Simulation summary

When the (11-20) facet of rhombohedral Al4Co5Mn [R-3m, #166] (slab: large) is calculated with RPBE, the adsorption energy of N by RPBE is -0.75 eV, the adsorption energy of O by RPBE is -0.74 eV and the adsorption energy of N less that of O by RPBE is -0.01 eV.
When monoclinic Sc2B2O4SeS [Cm, #8] is calculated with r²SCAN+D3(BJ), the calculated band gap is 2.15 eV.
We ran r²SCAN+rVV10 and r²SCAN on Ga4GeSb2Te [I-42m] and found that its mean electronic permittivity is 14.49.
We ran HSE on tetragonal Ni2TiHfGe4 [P4mm, #99] (remark: without LO-TO splitting) and found that its highest zone-center phonon is 273 cm⁻¹.
We ran HSE on orthorhombic AuMg4Sr [Pmma, #51] and found that its calculated band gap is 0.00 eV.
When triclinic C17H17ClN2O [P-1, #2] is calculated with r²SCAN+rVV10, the electron mass (at 13° from [111]) is 5.3 m_e, the electron mass (at 29° from [10−1]) is 10 m_e and the electron mass (at 23° from [1−10]) is 32 m_e.
When mobile holes (h⁺) in rhombohedral MoCa3O6 [R-3, #148] is calculated with HSE06 with spin–orbit coupling (remark: The holes are so heavy that they may hop rather than move in bands, which the calculation assumes), the Seebeck coefficient at 600 K (doping 1e+18 per cm³) is 827 μV/K, the Seebeck coefficient at 600 K (doping 1e+19 per cm³) is 628 μV/K, the Seebeck coefficient at 600 K (doping 1e+20 per cm³) is 430 μV/K and the Seebeck coefficient at 600 K (doping 1e+21 per cm³) is 232 μV/K.
When trigonal Co4NbTa [P-3m1, #164] (P-3m1 ordering, 38% unlike pairs) is calculated with r²SCAN, the volume is 12.9 Å³ per atom.
When orthorhombic RuNiSc [Imma, #74] is calculated with r²SCAN (remark: metallic, and in good metals electrons carry most of the heat), the bulk over shear modulus is 2.68, the longitudinal sound speed is 5.91 km/s, the transverse sound speed is 2.95 km/s, the mean sound speed is 3.31 km/s, the Debye temperature is 401 K and the minimum lattice thermal conductivity is 1.1 W/(m K).
We ran r²SCAN on N on O's site next to Sn on Hf's site in monoclinic HfO2 [P21/c] and found that its lowest energy found relative to the nearest pair (charge -1, 4.6 Å apart) is 0.26 eV and its lowest energy found relative to the nearest pair (charge -1, 4.92 Å apart) is 0.29 eV.
We ran r²SCAN with spin–orbit coupling on monoclinic TlNaK2Br4 [P2/m, #10] and found that its valence spin splitting is 0.00 meV, its valence spin splitting coefficient α is 0.00 eV Å, its conduction spin splitting is 0.00 meV and its conduction spin splitting coefficient α is 0.00 eV Å.
When tetragonal Ag3Zr2 [P4/nmm, #129] is calculated with MS-PBEl (remark: doubtful: it includes the strain energy of another functional's geometry), the formation energy is -0.15 eV per atom.
We ran r²SCAN on monoclinic Nb7RhLi24O32 [Cm, #8] and found that its density is 4.04 g/cm³, its energy above competing phases is 8 meV/atom and its cohesive energy is 5.29 eV/atom.
When amorphous Si74Ge10Al8Zn8 oxide is calculated with r²SCAN+rVV10 (remark: a learned potential made the glass), the density is 2.482 g/cm³, the Young's modulus is 60.994 GPa, the mean coordination of the cations is 3.995, the mean bond length is 1.674 Å and the formation energy is -2.757 eV/atom.
When Li2ZnI4 [Pnma] is calculated with r²SCAN+rVV10, the mean on site force constant (Li) is 16 N/m, the mean on site force constant (Zn) is 88 N/m and the mean on site force constant (I) is 54 N/m.
When triclinic MnZn2RbCl8 [P-1, #2] is calculated with r²SCAN+U+rVV10, the electrons per atom (filled shells, Rb 4p) is 6.0, the band centre from the valence band top (filled shells, Rb 4p) is -8.87 eV, the electrons per atom (filled shells, Zn 3d) is 10, the band centre from the valence band top (filled shells, Zn 3d) is -5.48 eV, the electrons per atom (filled shells, Mn 3d) is 5.1 and the band centre from the valence band top (filled shells, Mn 3d) is -3.97 eV.
When LaMg8Cu4 [I4/mmm] is calculated with r²SCAN, the resistivity times mean free path along worst axis is 15.4 ×10⁻¹⁶ Ω m².
When tetragonal AuNb4 [I4/m, #87] is calculated with r²SCAN, the volume is 17.9 Å³ per atom.
We ran HSE on monoclinic Cu4SiGeTe6 [Cm, #8] and found that its volume is 26.7 Å³ per atom.
We ran r²SCAN on MnPd4CuGa2 [P4/mmm] and found that its volume is 14.2 Å³ per atom.
When monoclinic Tl2Cs2Se3 [C2/m, #12] is calculated with r²SCAN+rVV10, the formation energy is -0.84 eV per atom.
When triclinic Ga3Sc12PtO24 [P-1, #2] is calculated with HSE, the formation energy is -3.16 eV per atom.
When neutral antisite copper on the selenium sublattice (Cu_Se) in orthorhombic CuScSrSeTe2 [Cmcm, #63] (36-atom supercell, elemental reference states) is calculated with SevenNet-0+D3(BJ) (machine-learned potential), the formation energy is 3.09 eV.
We ran MACE-MPA-0 (machine-learned potential) on tetragonal GaIn3N4 [P-4m2, #115] and found that its formation energy is -0.06 eV per atom.